[r²SCAN+SOC] CaFeO3(100) (space group Pnma), thickness t = 5.3 Å: surface electron affinity (EA) = 5.41 eV
[r2SCAN] Ca3PtGa3Sn2 (space group P-62m): interband part of Im ε(ω) at a photon energy of 3 eV = 12, interband part of Im ε(ω) at a photon energy of 5 eV = 6.1
[G₀W₀@r²SCAN (with r²SCAN's spin-orbit coupling added)] Cd2InAsS2 (space group Imm2): calculated minimum direct band gap (G0W0+SOC) = 1.33 eV, calculated difference between the direct and fundamental band gaps (G0W0+SOC) = 0.00 eV
[r2SCAN] NbSiAs (space group P4/nmm), (100) surface, ending in NbSiAs over NbSiAs: outward relaxation of surface Nb atoms relative to the slab center = -0.16 angstrom, outward relaxation of surface Si atoms relative to the slab center = -0.02 angstrom, outward relaxation of surface As atoms relative to the slab center = -0.12 angstrom